We ran r²SCAN+U on tetragonal CrO6SbSn [No. 102] (for T = 600 K) and found that its a-axis lattice thermal conductivity is 14 W/mK, its κ_L,b is 14 W/mK and its c-axis phonon thermal conductivity k_ph is 17 W/mK.
We ran rev-vdW-DF2 on monoclinic Al2BrIS2 [No. 8] ([010]–[100] shear strain: +1.2%) and found that its lowest ω_opt(Γ) (< 0 if imaginary) is 36.67 1/cm.
When rhombohedral magnesium platinum fluoride MgPtF6 [No. 148] (for T = 600 K) is calculated with r²SCAN, the frequency at 50% cumulative lattice thermal conductivity for 100 nm grains is 66 1/cm and the frequency at 90% cumulative lattice thermal conductivity for 100 nm grains is 223 1/cm.
We ran HSEsol+SOC on tetragonal PtZn2In intermetallic [No. 119] and found that its volume is 15.6 Å³/atom.
We ran r²SCAN+rVV10 on trigonal mercury neptunium tin bromide HgNpSnBr6 [No. 149] and found that its size of the spin moment per neptunium atom with spin-orbit interaction included is 2.88 μ_B and its total spin magnetization with SOC is 2.88 μB per formula unit.
When Cs3K3Pd2PtC6 [C2] is calculated with r²SCAN, the volume is 26.6 Å³/atom.
We ran r²SCAN on monoclinic Sr3Zn3Ga intermetallic [No. 12] and found that its unscreened plasma frequency is 2.96 eV, its √⟨v_F²⟩ is 3.80 ×10⁵ m/s, its electrical resistivity times electron MFP is 23.5 ×10⁻¹⁶ Ω m², its minimum plasma energy ħω_p is 1.74 eV, its maximum Drude plasma frequency is 3.68 eV and its best-axis ρλ is 15.0 ×10⁻¹⁶ Ω m².
We ran r²SCAN on wurtzite boron arsenide and found that its ordinary index of refraction n_o (E ⊥ c) is 2.990 and its refractive index for polarisation parallel to the c-axis is 3.092. Experiment gives BAs (zincblende, F-43m) a refractive index of 3.29 (298 K) and a refractive index of 3.04 (at 908 nm).
When monoclinic barium yttrium gallium oxide Ba6Y2Ga4O15 [No. 13] is calculated with HSE, the calculated band gap is 5.33 eV.
When the Br_Te defect in rhombohedral BiSiTe3 [No. 148] is calculated with HSE (remark: further charges may be stable), the ε(+/-) − E_v is 1.09 eV and the E_c − ε(+/-) is 0.15 eV.
We ran r²SCAN+U on ZnVF5 [P21/c] and found that its magnetic polarization J is 0.27 T.
We ran r²SCAN on hexagonal AsLa2Pd2Si [No. 187] and found that its ρλ figure of merit along the worst transport axis is 166 ×10⁻¹⁶ Ω m².
We ran r²SCAN on RbAl3P6O20 [C2221] and found that its B_0 is 62 GPa.
When monoclinic CeMo2O9Sb [No. 15] is calculated with r²SCAN+U shifted to the HSE06 gap, the refractive index along the b axis at 589 nm is 1.99, the refractive index at 589 nm approximately along c* is 2.00 and the RI at 589 nm (vibration direction 9° from a) is 2.03.
When trigonal lithium gallium titanium oxide LiGaTi2O6 [No. 162] is calculated with r²SCAN, the ΔE_f is -2.71 eV atom⁻¹.
We ran GGA-PBEsol on Sn2Pb2GeSTe4 [Imm2] (-0.5% biaxial strain in the (001) plane) and found that its calculated band gap is 0.34 eV.
When monoclinic CaGaMnO5Sr [No. 5] (for T = 300 K) is calculated with r²SCAN+U, the percentage ratio of third-order to harmonic forces under classical thermal sampling is 17, the four-phonon scattering as a percentage of all scattering of heat-carrying phonons is 6 and the percentage of κ_lat carried by phonon coherences is 16.
We ran r²SCAN on monoclinic Ag2Cr2GeS6 [No. 12] and found that its energy separation to the next valence band of the same spin is 0.11 eV.
When the v_Ca defect in monoclinic calcium peroxide (CaO2) [No. 15] is calculated with r²SCAN with HSE06 band edges (remark: further charges may be stable), the ε(+/0) − E_v is 0.63 eV, the E_c − ε(+/0) is 4.54 eV, the ε(0/-) − E_v is 1.18 eV, the E_c − ε(0/-) is 3.99 eV, the ε(-/2-) − E_v is 1.52 eV and the E_c − ε(-/2-) is 3.65 eV.
We ran r²SCAN on cubic sodium yttrium palladium oxide NaYPd6O8 [No. 200] and found that its sodium electric field gradient (V_zz) is 0.00 ×10²¹ V/m², its yttrium electric field gradient (V_zz) is 0.00 ×10²¹ V/m², its oxygen electric field gradient (V_zz) is -11.9 ×10²¹ V/m², its O quadrupolar asymmetry parameter η_Q is 0.00, its size of the O NMR quadrupolar coupling C_Q is 7.38 MHz and its frequency of the uppermost O NQR line is 2.21 MHz.
We ran r²SCAN on NiNbSi glass (atomic ratio Ni:Nb:Si = 52:19:29) (remark: a learned potential made the glass; this method failed its lab check) and found that its thermal conductivity at 100 K is 1.81 W/mK, its thermal conductivity at 150 K is 2.57 W/mK, its thermal conductivity at 200 K is 3.28 W/mK, its thermal conductivity at 250 K is 3.96 W/mK, its thermal conductivity at 400 K is 5.97 W/mK and its thermal conductivity at 500 K is 7.28 W/mK.
When the Li_Hg defect in monoclinic mercury cadmium sulfide HgCd2S3 [No. 9] is calculated with DD-RSH-CAM (remark: further charges may be stable), the ε(+/-) − E_v is 0.49 eV and the E_c − ε(+/-) is 1.45 eV.
We ran r²SCAN+rVV10 on the v_Te^{0} defect in orthorhombic indium telluride In2Te [No. 63] (under tellurium-rich conditions) and found that its formation energy before relaxation is 2.00 eV.
We ran r²SCAN on cubic Ca8N4Se [No. 216] and found that its ΔE(VB1–VB2) is 1.28 eV.
When monoclinic Cr2Pd4Pt3 intermetallic [No. 12] is calculated with r²SCAN, the largest local spin moment inside an integration sphere is 3.20 μ_B.
When trigonal Nb2Ru3Mo4 intermetallic [No. 164] is calculated with GGA-PBEsol, the ΔE_f is 0.09 eV atom⁻¹.
When trigonal lanthanum palladium silicide La2Pd6Si [No. 164] is calculated with r²SCAN, the imaginary part of the interband dielectric function at 3 eV is 14 and the imaginary part of the interband dielectric function at 5 eV is 8.3.
When Mg2Rh3Ge2 [R3m] is calculated with r²SCAN, the free-carrier plasma energy without interband screening is 4.82 eV, the lowest bare plasma energy over all polarisations is 3.74 eV, the lowest plasmon frequency is 18.27 eV, the plasmonic quality factor −ε_1/ε_2 at 633 nm is 0.26, the total solar absorptance of an opaque surface is 42 % and the T_vis of a 10 nm film is 31 %.
We ran r²SCAN+rVV10 on cubic LaZn(110) on top of orthorhombic SiSe2(110), lattice match 2 (remark: this method failed a lab check: work of separation) and found that its work per unit area to separate the interface into two free surfaces is 1.22 J m-2.
We ran r²SCAN on amorphous iron-tantalum-chromium alloy (61 at.% Fe, 20 at.% Ta and 19 at.% Cr) (remark: a learned potential made the glass) and found that its mass per unit volume is 10.002 g/cm³, its mean coordination number (MCN) is 12.705, its average bond length is 2.690 angstrom and its ΔE_form is 0.220 eV atom⁻¹.
We ran r²SCAN+rVV10 on cubic lutetium magnesium selenide Lu2MgSe4 [No. 227] (for T = 300 K) and found that its frequency at 50% cumulative lattice thermal conductivity is 30 1/cm and its frequency at 90% cumulative lattice thermal conductivity is 73 1/cm.
When monoclinic calcium gallium germanide Ca8Ga2Ge [No. 12] is calculated with r²SCAN, the B_0 is 28 GPa.